We ran rigid-ion Morse (force field) on LiNbO3-type magnesium metasilicate and found that its volume of the conventional unit cell (hexagonal axes) is 266.9 Å³, its number of atoms in the cell is 30 and its volume per atom is 8.896 Å³.

We ran r2SCAN+D3(BJ) on PdNb2Se2S4 in C2/m, No. 12 and found that its volume of the conventional unit cell is 362.2 Å³, its number of atoms in the cell is 18 and its volume per atom is 20.12 Å³.

We ran r²SCAN on LiAc2InS5 in Cmc2_1, No. 36 and found that its volume of the conventional unit cell (36 atoms) is 854.3 Å³.

We ran r²SCAN on IrPt6Cu in I4/mmm, No. 139 and found that its volume of the conventional unit cell (Z = 2) is 235.8 Å³ and its volume per atom is 14.74 Å³.

We ran PBEsol on CsAuS in Cmcm, No. 63 and found that its volume of the conventional unit cell is 390.6 Å³ and its number of atoms in the cell is 12.

We ran r²SCAN on Ta2W2B in Cmcm, No. 63 and found that its volume of the conventional unit cell is 288.4 Å³ and its number of atoms in the cell is 20.

When lithia in Fm-3m, No. 225 is calculated with LDA, the volume of the conventional unit cell is 90.59 Å³ and the number of formula units Z is 4.

When LaRhZnGe2 in I-4m2 is calculated with PBEsol, the volume of the conventional unit cell (Z = 2) is 184.4 Å³.

When TaMo5 in P4/mmm is calculated with MACE-MPA-0 (machine-learned potential), the volume of the conventional unit cell (6 atoms) is 96.45 Å³.

When TaC2 in P6/mmm, No. 191 is calculated with r²SCAN, the volume of the conventional unit cell is 27.55 Å³, the number of formula units Z is 1 and the volume per atom is 9.183 Å³.

When YbMgSn in P-62m, No. 189 is calculated with PBEsol, the volume of the conventional unit cell is 225.7 Å³ and the number of atoms in the cell is 9.

When Rb3As7 in Cm, No. 8 is calculated with r2SCAN+rVV10, the volume of the conventional unit cell (Z = 2) is 711.0 Å³.

When CuTi2Te4 in C2/m, No. 12 is calculated with r2SCAN+rVV10, the volume of the conventional unit cell (14 atoms) is 332.6 Å³.

We ran Stillinger-Weber (force field) on CdZnTe2 in P3m1, No. 156 and found that its volume of the conventional unit cell (8 atoms) is 248.2 Å³.

We ran r²SCAN on Ni2Cu6Au in R-3m, No. 166 and found that its volume of the conventional unit cell (hexagonal axes, 27 atoms) is 325.1 Å³.

We ran r²SCAN on Ca4AlSn3 in Pmm2, No. 25 and found that its volume of the conventional unit cell (Z = 1) is 239.1 Å³.